First-principles data

Task: estimate the r2SCAN+U result for Li3NiIn2O6 (No. 12).
Answer: ΘCW -2.3 K

Task: estimate the r2SCAN+U result for Sr2Co(PO4)2 (No. 14).
Answer: ΘCW -1.4 K

Q: What does r2SCAN+rVV10 give for Gd3CI3 (No. 11)?
A: The ΘCW is -71 K.

Task: estimate the r2SCAN+U result for Ra3Mn2O8 (No. 166).
Answer: ΘCW -9.9 K

Q: What does r2SCAN give for GdHS (P-6m2)?
A: The ΘCW is -22 K.

Q: What does r2SCAN+rVV10 give for C14H28MnN2O12S2 (No. 2)?
A: The ΘCW is -0.61 K.

Q: What does r2SCAN+U give for KMo3O6(PO4)2 (P21/m)?
A: The ΘCW is -2.2 K.

Q: What does r2SCAN give for Ba2PdTeO6 (No. 12)?
A: The ΘCW is -71 K.

Task: estimate the r2SCAN result for CuScTeO6 (No. 102).
Answer: ΘCW -80 K

Q: What does r2SCAN+U give for Ca2NbMoO6 (No. 14)?
A: The ΘCW is -144 K.

Task: estimate the r2SCAN result for Ra2ZnIrO6 (No. 225).
Answer: ΘCW -266 K

Task: estimate the r2SCAN+U result for Y3CrO6 (No. 148).
Answer: ΘCW 0.29 K